## MgTe (F-43m)
Meep, on r2SCAN with the gap of HSE06 results
wire-grid polarization extinction ratio (PER) at 365 nm: 0.8 dB
WGP transmittance T at λ = 365 nm: 96 %